* YCuSnSe3 (space group Cmcm, No. 63): r2SCAN mean Bader basin volume V_Bader of Y 14.9 Å3, mean Bader basin volume V_Bader of Cu 14.2 Å3, mean Bader basin volume V_Bader of Sn 23.5 Å3, mean Bader basin volume V_Bader of Se 30.0 Å3
* C19H12ClF3O3 (space group P-1): r2SCAN+rVV10 ΔH_f -0.27 eV per atom
* paracostibite (cobalt antimony sulfide), temp. 300 K: r2SCAN median mean free path (MFP) of heat-conducting phonons 110 nm, median heat-carrier speed 3.1 km/s, median heat-carrier lifetime 33 ps
* VP2H8Br6 (space group I4/m, No. 87): r2SCAN+rVV10 principal EFG component V_zz at the H site 1.62 ×10²¹ V/m², electric field gradient asymmetry η at the hydrogen nucleus 0.00, unsigned quadrupole coupling constant (QCC) of H 0.112 MHz, highest ν_NQR(H) 0.084 MHz
* barium hexafluoroiridate(IV) (space group R-3m, No. 166), uniaxially strained by -3% along [11-20]: PBEsol magnetization M 0.12 μB per atom
* boron nitride (space group P6_3/mmc, No. 194), Zn interstitial migration, hexagonal, q = 0: HSE06 E_m in the (0 0 1) plane 0.06 eV
* LuTiSn (space group P4/nmm, No. 129): PBEsol lowest zone-centre optic mode frequency (negative when imaginary) 67.94 1/cm, phonon-limited basal-plane resistivity at 300 K 38.48 μΩ-cm, c-axis electron-phonon resistivity at 300 K 101.0 μΩ-cm, EPC constant λ 0.270, average distance an electron travels between collisions at 300 K 4.532 nm
* yttrium barium copper oxide (space group Pmmm, No. 47): r2SCAN+U elastic stiffness constant C33 163 GPa, elastic stiffness constant C44 54.6 GPa, elastic stiffness constant C66 95.1 GPa
* CuAu6Zn8 (space group R-3, No. 148): r2SCAN DOS at E_F with SOC 0.31 per eV per atom
* In2ZrSe3 (space group P2_1/m, No. 11): r2SCAN+rVV10 average volume per atom 27.2 Å³/atom
* CeTcH4 (space group Ama2, No. 40): r2SCAN formation energy relative to the convex hull 0.0 meV per atom, cohesive energy 3.74 eV per atom, density 6.72 g/cm³
* Ir5RhSi4 (space group C2/m), +2.4% biaxial strain in the (001) plane: r2SCAN longest Ir bond length in the first coordination shell 3.003 Å, lattice strain perpendicular to the (001) planes -1.249 %
* PdGe(111) on NbB2(0001): r2SCAN+rVV10 ideal work of separation 4.10 J/m2, minimum atom–atom distance between film and substrate 2.55 Å, contact potential difference (CPD) 0.108 eV
* TiCoPtAl (space group Pmma, No. 51), uniaxial [010] strain of +1.5%, laterally clamped: r2SCAN DOS within ~0.2 eV of E_F 0.639 states/eV per atom, E_strain 2.261 meV per atom, applied uniaxial stress (σ > 0 for tension) 3.665 GPa
* B-Ta2O5 (space group C2/c), Ir on Ta's site: r2SCAN with HSE06 band edges (+/0) donor level above the valence band 1.83 eV, (+/0) donor level below the conduction band 2.86 eV, (0/−) acceptor level above the valence band 2.33 eV, (0/−) acceptor level below the conduction band 2.37 eV
* ZnRh2Se4 (space group Fd-3m, No. 227), holes in the valence band: r2SCAN with spin–orbit coupling (remark: The undoped crystal's own electrons and holes change the coefficient by 10 μV/K or more up to 10¹⁹ per cm³ at 600 K and up to 10²⁰ at 900 K, and the second set's often at heavier doping and lower temperature too. Those values, of which some even have their sign reversed, hang on the gap, and on giving electrons and holes the same relaxation time. r2SCAN usually makes a gap too narrow. HSE06 gives these bands a gap of 1.17 eV) Seebeck coefficient S at T = 900 K and doping concentration 1e+18 cm⁻³ -323 μV K⁻¹, Seebeck coefficient S at T = 900 K and doping concentration 1e+19 cm⁻³ -263 μV K⁻¹, Seebeck coefficient S at T = 900 K and doping concentration 1e+20 cm⁻³ 272 μV K⁻¹, Seebeck coefficient S at T = 900 K and doping concentration 1e+21 cm⁻³ 205 μV K⁻¹
* BaAu3Al (space group Immm, No. 71): r2SCAN d_NN(Au–Al) 2.46 Å, d_NN(Ba–Au) 3.46 Å
* cubic aluminum arsenide, Si-Si pair (Si_{Al}–Si_{Al}): r2SCAN metastable (2+/+) double donor level above the valence band 1.47 eV, metastable (+/0) donor level above the valence band 1.48 eV
* LaMgAg4In2 (space group R-3m, No. 166): r2SCAN elastic stiffness constant C11 123 GPa, elastic stiffness constant C12 58.7 GPa, elastic stiffness constant C13 51.1 GPa, elastic stiffness constant C33 81.2 GPa, elastic stiffness constant C44 21.3 GPa, elastic stiffness constant C14 -14.4 GPa
* CaHgBr2 (space group R-3m, No. 166): PET-OMAD-S (machine-learned potential) ΔH_f -1.53 eV per atom
* Ag7AlF12 (space group P-1, No. 2): r2SCAN principal EFG component V_zz at the Al site -0.37 ×10²¹ V/m², electric field gradient asymmetry η at the aluminum nucleus 0.25, unsigned quadrupole coupling constant (QCC) of Al 1.31 MHz, highest ν_NQR(Al) 0.388 MHz
* antifluorite beryllium carbide, interstitial H: the study of a defect in HSE06 (with r2SCAN's lattice and size correction) donor level below the CBM (HSE06) 0.44 eV, defect acceptor charge transition level (CTL) relative to E_V from the HSE06 hybrid functional 1.48 eV, min(E_T − E_V, E_C − E_T) for the deepest defect level in HSE06 0.44 eV, H⁺ interstitial formation energy at the valence band edge with respect to gas-phase H2 (HSE06 hybrid functional) 2.18 eV
* KTlAgCl3 (space group P21/m): r2SCAN+rVV10 electron effective mass m_n* (density of states) 1.8 m₀, effective conduction band density of states (300 K) 5.9e+19 cm^-3, splitting between the lowest and second-lowest conduction bands 1.25 eV, effective mass (holes) 4.1 m₀, density-of-states mass m_d* for holes 8.4 m₀, 300 K effective density of valence-band states N_V 6.2e+20 cm^-3
* Tl2TiO3 (space group Pnma): HSE06 average volume per atom 20.0 Å³/atom